{"formula": "Fe3Si2", "sg": "R-3m", "xc": "r2SCAN", "unit cell volume (hexagonal axes, 30 atoms) [Å³]": 381.3}
{"formula": "NaCl-type vanadium monohydride", "xc": "r2SCAN", "unit cell volume [Å³]": 60.32, "number of atoms in the cell": 8}
{"formula": "trigonal selenium (Se)", "sg": "No. 152", "xc": "vdW-DF2", "unit cell volume [Å³]": 93.19, "number of atoms in the cell": 3, "volume per atom [Å³]": 31.06}
{"formula": "Hf2TiSnTe6S2", "sg": "P2/m", "xc": "r2SCAN+D3(BJ)", "unit cell volume (12 atoms) [Å³]": 348.2}
{"formula": "monoclinic C4H9AsO4S", "sg": "No. 7", "xc": "HSE06+D3", "unit cell volume (38 atoms) [Å³]": 430.9}
{"formula": "NiAs-type palladium antimonide", "xc": "PBEsol", "unit cell volume (Z = 2) [Å³]": 80.56}
{"formula": "Pd8CuAg", "sg": "P4/m", "xc": "r2SCAN", "unit cell volume (10 atoms) [Å³]": 148.3}
{"formula": "cubic silicon diselenide (SiSe2)", "sg": "No. 205", "xc": "r2SCAN", "unit cell volume (12 atoms) [Å³]": 234.0}
{"formula": "orthorhombic AuSe2NbO7", "sg": "No. 63", "xc": "r2SCAN+D3(BJ)", "unit cell volume (44 atoms) [Å³]": 611.1, "volume per atom [Å³]": 13.89}
{"formula": "jacobsite (manganese ferrite)", "xc": "r2SCAN+D4", "unit cell volume (Z = 8) [Å³]": 604.8}
{"formula": "trigonal BaLa3O3 (barium lanthanum oxide)", "sg": "No. 156", "xc": "r2SCAN", "unit cell volume (Z = 1) [Å³]": 184.7, "volume per atom [Å³]": 26.38}
{"formula": "rhombohedral La2OCl", "sg": "No. 166", "xc": "BEEF-vdW", "unit cell volume (hexagonal axes) [Å³]": 260.2, "number of atoms in the cell": 12}
{"formula": "orthorhombic IrGe2 (iridium germanide)", "sg": "No. 58", "xc": "LDA", "unit cell volume [Å³]": 100.8, "number of atoms in the cell": 6, "volume per atom [Å³]": 16.81}
{"formula": "trigonal titanium dioxide (TiO2)", "sg": "No. 152", "xc": "Buckingham (force field)", "unit cell volume [Å³]": 192.6, "number of atoms in the cell": 9}
{"formula": "monoclinic Lu2MgNiO6 (lutetium magnesium nickel oxide)", "sg": "No. 14", "xc": "r2SCAN+U", "unit cell volume [Å³]": 207.0, "number of formula units Z": 2}
{"formula": "Nb", "sg": "Im-3m", "xc": "PBEsol", "unit cell volume [Å³]": 34.90, "number of atoms in the cell": 2}
{"formula": "tetragonal Cd2TeI2", "sg": "No. 119", "xc": "r2SCAN+rVV10", "unit cell volume (10 atoms) [Å³]": 386.1}
{"formula": "Sc4Se5S", "sg": "Fdd2", "xc": "r2SCAN", "unit cell volume [Å³]": 1898, "number of formula units Z": 8}
{"formula": "WZ indium phosphide", "xc": "SevenNet-0 (machine-learned potential)", "unit cell volume (4 atoms) [Å³]": 105.4}
{"formula": "orthorhombic BaAgSF", "sg": "No. 67", "xc": "r2SCAN", "unit cell volume [Å³]": 357.1, "number of atoms in the cell": 16, "volume per atom [Å³]": 22.32}
{"formula": "hexagonal Zr3Be3Si2B", "sg": "No. 189", "xc": "r2SCAN", "unit cell volume [Å³]": 122.6, "number of formula units Z": 1}
{"formula": "trigonal MgCd2S3 (magnesium cadmium sulfide)", "sg": "No. 156", "xc": "PET-OMAD-S (machine-learned potential)", "unit cell volume (Z = 1) [Å³]": 144.0, "volume per atom [Å³]": 24.00}
{"formula": "rhombohedral Ga3Al2P4As", "sg": "No. 160", "xc": "SOGGA11", "unit cell volume (hexagonal axes) [Å³]": 625.4, "number of atoms in the cell": 30}
{"formula": "Ta4C3P", "sg": "Pm-3m", "xc": "PET-OMat-S (machine-learned potential)", "unit cell volume (Z = 1) [Å³]": 100.5}